First-principles data

1. KBaCoF6 (space group R-3m): r²SCAN+U theoretical least direct gap 3.31 eV
2. Li7Zr2N5 (space group R3m, rhombohedral): r2SCAN theoretical least direct gap 2.15 eV
3. MgMnCl6 (space group R3, rhombohedral): HSE06 theoretical least direct gap 2.51 eV
4. BaPbTeO6 (space group P312, trigonal): r2SCAN theoretical least direct gap 2.43 eV